Simulation summary

Formula  Space group  Method  Remark  Magnetic moment [μB/formula unit]
Ag₂GeS₃  Cmc2₁  HSE06+D3  -  0.00
Sc₂HfC₂Br  P6₃/mmc  r²SCAN  -  0.00
TlCuCrCl6  C2  r²SCAN+U+rVV10  -  0.00
Bi₃FeO₇  P2₁  r²SCAN+U+rVV10  -  0.00
Mo₃SiB₂  I4̄m2  r²SCAN  -  0.00
Y₂FeCo₃  P6₃/mmc  r²SCAN  -  5.44
NbReS₂Se₂  P6̄m2  LDA  -  0.00
RaCrP₂O₇  P1̄  r²SCAN+U  -  0.00
Y3Fe2Si3  Cmcm  r²SCAN  -  0.00
CoPtNi₃  R3m  r²SCAN  another spin order may be lower  4.37
MgVSe₂  C2/m  HSE06  -  0.00
LiScTe₂  P3̄m1  r²SCAN  -  0.00